C₁₇H₁₇ClN₂O₃ (P1̄), self-trapped hole polaron
functional: r²SCAN+rVV10
trapping energy: 0.22 eV
level above valence band: 0.56 eV
distortion energy: 0.34 eV